First-principles data

Crystal, Space group, Case, Theory, Frequency below which phonons contribute 50% of κL [1/cm], Frequency below which phonons contribute 90% of κL [1/cm]
Pd2Sn, Pnma, at 300 K, DFT-r2SCAN, 48, 126
triclinic In2S2Te2Zn, P1, temp. 300 K, r²SCAN+rVV10, 32, 53
NaGdSe2, R-3m, at 300 K, r²SCAN+rVV10, 67, 134
Ba4RhSbO8, Cmmm, at 600 K, DFT-r2SCAN, 52, 303
trigonal Co3Fe2Ge, P-3m1, temp. 600 K, DFT-r2SCAN, 157, 235
rhombohedral AlFe4Si2V, R-3m, temp. 300 K, DFT-r2SCAN, 200, 304
tetragonal Cu6NbS8Ta, P-4m2, temp. 300 K, DFT-r2SCAN, 38, 68
trigonal Mg4O9V2, P-3c1, temp. 300 K, DFT-r2SCAN, 93, 219